Simulation summary

Hf$_3$RhS$_6$ [R$\bar{3}$, #148]; MACE-MPA-0 (machine-learned potential); unit cell volume (hexagonal axes, Z = 3): 585.4 Å³; volume per atom: 19.51 Å³
NiPtAl$_{12}$ [P$\bar{1}$, #2]; PBEsol; cell volume (14 atoms): 213.0 Å³
Mg$_2$CdZnO$_4$ [Cm, #8]; PBEsol+D3(BJ); unit cell volume: 202.7 Å³; number of atoms in the cell: 16
Si$_2$GeC [Cm, #8]; LDA; cell volume V: 245.2 Å³; number of atoms in the cell: 16; volume per atom: 15.32 Å³
Li$_3$Co$_2$NbO$_6$ [C2/m, #12]; PBEsol; unit cell volume: 220.8 Å³; number of formula units Z: 2
ThGeN [P2$_1$/m, #11]; r2SCAN; volume of the conventional unit cell: 122.6 Å³; number of formula units Z: 2
Cu$_3$Ga$_2$Al [P4/mmm, #123]; LDA; cell volume (6 atoms): 77.06 Å³
K$_2$LiLuBi$_2$ [Ibam, #72]; r2SCAN+rVV10; cell volume: 836.4 Å³; number of formula units Z: 4; volume per atom: 34.85 Å³
MnRu$_5$Al$_{10}$ [I4mm, #107]; PBEsol; volume of the unit cell: 431.3 Å³; number of atoms in the cell: 32; volume per atom: 13.48 Å³
Rb2CuTaTe4 [Fddd, orthorhombic]; r2SCAN+rVV10; unit cell volume (Z = 8): 2318 Å³; volume per atom: 36.22 Å³
ordered GeS$_{0.2}$Te$_{0.8}$ [Cm, #8]; PET-MAD-S 1.6 (machine-learned potential); volume of the unit cell: 533.9 Å³; number of atoms in the cell: 20; volume per atom: 26.69 Å³
zinc blende cadmium selenide [F$\bar{4}$3m, #216]; PBEsol; conventional cell volume: 225.8 Å³; number of formula units Z: 4
alpha-bismuth triborate; MACE-MPA-0 (machine-learned potential); cell volume V (20 atoms): 245.8 Å³
Cs2TiCl6 [Fm-3m]; PBEsol; volume of the unit cell: 1054 Å³; number of atoms in the cell: 36; volume per atom: 29.28 Å³
Al3Zr [P4/mmm]; PBEsol; conventional cell volume (Z = 1): 70.64 Å³
SiSe (silicon monoselenide) [Cmc2$_1$, #36]; r2SCAN+D3(BJ); volume of the unit cell: 194.9 Å³; number of formula units Z: 4; volume per atom: 24.36 Å³
ZnSe [P63/mmc]; PBE+D4; cell volume V: 75.15 Å³; number of atoms in the cell: 4; volume per atom: 18.79 Å³
Cu$_2$Ag$_6$In [Immm, #71]; SevenNet-l3i5 (machine-learned potential); volume of the conventional unit cell (18 atoms): 309.3 Å³
SiC3 [Cc]; r2SCAN; unit-cell volume: 119.0 Å³; number of formula units Z: 4
V$_2$MoO$_6$ [P$\bar{3}$1m, #162]; HSE03; unit cell volume: 90.86 Å³; number of formula units Z: 1
Pb$_{15}$SnTe$_{16}$ [Im$\bar{3}$m, #229]; HSEsol; unit cell volume: 2127 Å³; number of atoms in the cell: 64
GeS (germanium monosulfide) [R3m, #160]; r2SCAN; unit cell volume (hexagonal axes): 156.8 Å³; number of atoms in the cell: 6
RbNaSe [P4/nmm, #129]; r2SCAN; volume of the conventional unit cell (Z = 2): 185.7 Å³
HfTiH3 [Cmme]; PBEsol; cell volume V (Z = 4): 180.4 Å³